First-principles data

r2SCAN meta-GGA predicts that tetragonal Sn4AgRu (I4/mcm) has a calculated SOC-corrected band gap of 0.00 eV.
HSE06 hybrid DFT predicts that a random alloy of SrW0.9Mo0.1O4 (I41/a) has a calculated SOC-corrected band gap of 5.53 eV.